Computed values

According to DFT (r2SCAN), Hf$_2$N$_3$Ti$_2$ (C2/m) has a cell volume of 167.9 Å³, a number of atoms in the cell of 14 and a volume per atom of 11.99 Å³.